compound	symmetry	system	theory	remark	result
AgCoPdO₄	Imma	-	r²SCAN+U	-	Ag RMS displacement per axis at 298 K 0.092 Å; Co RMS displacement per axis at 298 K 0.060 Å; Pd RMS displacement per axis at 298 K 0.060 Å; O RMS displacement per axis at 298 K 0.074 Å
Hf₂CrAl₃	R3̄m	-	DFT (r2SCAN)	metallic, and in good metals electrons carry most of the heat	B/G 1.25; speed of longitudinal sound waves 5.67 km s⁻¹; transverse acoustic velocity 3.52 km s⁻¹; average speed of sound 3.88 km s⁻¹; θD 449 K; amorphous limit of the lattice thermal conductivity 1.1 W/m·K
Au₅Zn₂Ga₂	C2/m	-	DFT (r2SCAN)	-	mean atoms-in-molecules (AIM) charge on Au -0.53 e; mean atoms-in-molecules (AIM) charge on Zn 0.58 e; mean atoms-in-molecules (AIM) charge on Ga 0.74 e
Zr₂Pd₃Pt₄	C2/m	-	DFT (r2SCAN)	-	CIELAB lightness L* 79; a* 1; b* 2; metric chroma C*ab 2
DyNbO₄ (dysprosium orthoniobate)	C2/c	-	DFT (r2SCAN)	-	Wulff shape elongation 1.08; flatness of the equilibrium crystal habit 1.37; fraction of the Wulff shape covered by the predominant {hkl} family 30 %; mean specific surface energy of the Wulff polyhedron 1.09 J/m²; formation energy ΔEf for a 5 nm crystallite -3.375 eV/atom; equilibrium crystal shape (ECS) sphericity Ψ 0.91
Cr4Ru	I4/m	-1% biaxial strain in the (100) plane	MACE-MPA-0 (machine-learned potential)	-	mean atomic volume 12.0 Å3/atom
SrAg₄Al₉	I4/mcm	-	DFT (r2SCAN)	-	C_abs/V of a small sphere in water (400–700 nm) 11 μm²/μm³; C_abs/V of a small sphere in water (700–1350 nm) 2.8 μm²/μm³
2H-aluminium nitride	-	silicon-hafnium pair (SiAl–HfAl)	PBE0	-	ε(1+/2+) − Ev 4.71 eV; ε(0/1+) − Ev 5.03 eV; ε(1−/0) − Ev 5.30 eV
AcRhTcO₆	P312	-	hybrid DFT (HSE06)	-	largest unsigned sphere-projected magnetic moment among technetium sites 0.67 μ_B
Pd₂N₂F₃	C2/m	-	r²SCAN+rVV10	-	C44 2.1 GPa; C55 29.8 GPa; C66 5.3 GPa; C15 27.3 GPa; C25 3.2 GPa; C35 47.6 GPa
Cs₃Fe₂F₉	P6₃/mmc	calculated at 300 K	r²SCAN+U	-	κL along a 0.81 W/m·K; lattice thermal conductivity along the b axis 0.81 W/m·K; lattice thermal conductivity along the c axis 0.98 W/m·K
CoCrN₂	R3m	-	DFT (r2SCAN)	-	absolute value of the nuclear quadrupole coupling constant of chromium 3.11 MHz; highest-frequency Cr NQR line 1.56 MHz
HgSc₄As₄Se	R3m	-3% uniaxial strain parallel to [112̄0]	hybrid DFT (HSE06)	-	calculated Eg^dir 1.954 eV; energy difference ΔE with respect to the unstrained lattice 2.740 meV atom⁻¹; longitudinal stress in uniaxial tension (+) or compression (−) -1.061 GPa
Sn₃Si₆C	Imm2	under biaxial strain of +3% in the (001) plane	HSE12s	-	average DOS within approximately ±0.2 eV of the Fermi level 0.089 states/eV per atom; energy difference ΔE with respect to the unstrained lattice 17.21 meV atom⁻¹; mean in-plane stress σ∥ (positive = tensile) 4.173 GPa
CuZnTe₂	I4̄2d	-	r²SCAN+rVV10	-	density of states at the Fermi level with spin-orbit coupling 0.57 per eV per atom
V₃Rh contact to InP(110)	-	-	DFT (r2SCAN)	-	interfacial energy per unit area (γ_int) 0.71 J/m²
PuI2	P63mc	-	r²SCAN+rVV10	-	free-carrier plasma frequency 0.81 eV; RMS Fermi velocity 1.27 ×10⁵ m/s; ρ0 × λ 109 ×10⁻¹⁶ Ω m²; ωp,min 0.14 eV; ωp,max 0.99 eV; product of resistivity and electron mean free path along the most favourable axis 74.0 ×10⁻¹⁶ Ω m²
TaRu	P4/mmm	-	PBEsol+DMFT	-	maximum long-time d-shell magnetic moment in the paramagnetic phase 0.098 μ_B; maximum instantaneous local moment of a d shell 1.500 μ_B; mass enhancement factor 1.079
ThCl₄(001) on a SiC(100) [F4̄3m] substrate	-	-	r²SCAN+rVV10 with HSE06 band edges	-	VBM of ThCl₄ relative to SiC -2.45 eV; CBM of ThCl₄ relative to SiC 0.406 eV
PdSi(101)/NaBr(100) interface, fit 2	-	-	r²SCAN+rVV10 with HSE06 band edges	this method failed a lab check: a barrier's change between two metals on one substrate	φBn 2.30 eV; φBp 3.04 eV
La₂MnN₃	Immm	calculated at 300 K	DFT (r2SCAN)	-	κL along a 9.2 W/m·K; lattice thermal conductivity along the b axis 12 W/m·K; lattice thermal conductivity along the c axis 8.7 W/m·K
VO(H2PO2)2·H2O	C2/c	-	r²SCAN+U+rVV10	-	μ_V 0.73 μ_B
MgHfSe₃	R3̄	-	MS-PBEl	-	reciprocal of the direction-averaged inverse hole effective mass 0.420 m_e
CrTeSe₄	C2/m	-	r²SCAN+rVV10	without LO-TO splitting	highest Γ-point phonon frequency 278 1/cm
CdZn₂S₃	Cc	-	DFT (PBEsol)	-	lowest Γ-point phonon frequency excluding acoustic modes (imaginary reported as negative) 53.81 1/cm; mean clamped-ion dielectric constant 6.221; mean long-wavelength refractive index 2.494
Mn₁₅Ni₁₆Ag(311)	Fm3̄m	-	DFT (r2SCAN)	-	surface energy γ 2.25 J/m²
Ta3Al	P4/mmm	-	N12	doubtful	average Fermi velocity 3.504 10⁵ m/s
TaPd₃ contact to Si(110)	-	-	r²SCAN with HSE06 band edges	this method failed its lab check	φBn 0.57 eV; φBp 0.55 eV
Au₂S (digold sulfide)	Pn3̄m	conduction-band electrons	HSE06 + spin-orbit coupling	-	S at carrier concentration 1e+18 cm⁻³ and T = 600 K -481 μV/K; S at carrier concentration 1e+19 cm⁻³ and T = 600 K -288 μV/K; S at carrier concentration 1e+20 cm⁻³ and T = 600 K -135 μV/K
BaCa₂Zn₃	P4/mmm	-	DFT (r2SCAN)	-	absolute value of the nuclear quadrupole coupling constant of calcium 1.37 MHz; highest-frequency Ca NQR line 0.294 MHz
spinel CuCr₂Se₄	-	-	DFT (r2SCAN)	-	free-carrier plasma frequency 2.01 eV; RMS Fermi velocity 2.96 ×10⁵ m/s; ρ0 × λ 40.8 ×10⁻¹⁶ Ω m²; spin polarisation of the current 7 %
W2S3Se	R3m	-1.2% biaxial strain in the (0001) plane	r²SCAN+D3(BJ)	-	energy difference ΔE with respect to the unstrained lattice 5.001 meV atom⁻¹; mean in-plane stress σ∥ (positive = tensile) -3.658 GPa